DFT results

At the derived from the RPA on formation and cohesion (on PBEsol's orbitals) level, Co2LiGe [Fm-3m, #225] shows a RPA-calculated energy of formation per atom of lithium of -0.77 eV.